When Mg on Ga's site in Ga2O3 (Pbcn) is calculated with HSE06, the E(1+/1−) - E_VBM is 1.08 eV and the E_CBM - E(1+/1−) is 3.21 eV. When Cu₂MnGaS₄ (No. 121) (evaluated at temperature T = 300 K) is calculated with r2SCAN, the 50% thermal conductivity accumulation frequency at 100 nm grain size is 57 cm^-1 and the 90% thermal conductivity accumulation frequency at 100 nm grain size is 120 cm^-1. When gadolinium hexaboride (No. 221) is calculated with r2SCAN, the magnetic moment per atom is 0.99 μ_B/atom. We ran r2SCAN + SOC on electrons in BaMg3TiN4 (Cm) and found that its S (900 K, doping 1e+18 cm⁻³) is -788 uV/K, its S (900 K, doping 1e+19 cm⁻³) is -589 uV/K, its S (900 K, doping 1e+20 cm⁻³) is -391 uV/K and its S (900 K, doping 1e+21 cm⁻³) is -197 uV/K. When Bi2Te2Se on GeH is calculated with r2SCAN+rVV10 with HSE06 band edges (remark: this method failed a lab check: barrier for holes), the valence band offset ΔE_v (positive if lower in Bi₂Te₂Se) is 0.534 eV. We ran r2SCAN+U on Na₄Cu₂O₃ (No. 63) and found that its ΔH_f is -1.23 eV atom⁻¹. We ran r2SCAN + SOC on p-type carriers in LaCuS₂ (No. 14) and found that its S (300 K, doping 1e+18 cm⁻³) is 468 uV/K, its S (300 K, doping 1e+19 cm⁻³) is 273 uV/K, its S (300 K, doping 1e+20 cm⁻³) is 106 uV/K and its S (300 K, doping 1e+21 cm⁻³) is 53 uV/K. When TiGe (No. 63) is calculated with r2SCAN, the elastic constant C11 is 178 GPa, the elastic constant C12 is 87.3 GPa, the elastic constant C13 is 105 GPa, the elastic constant C22 is 278 GPa, the elastic constant C23 is 71.1 GPa and the elastic constant C33 is 230 GPa.